Computed values

- K<sub>2</sub>NaInSb<sub>2</sub> (space group Ibam, No. 72): PBE volume of the unit cell (Z = 4) 852.5 Å³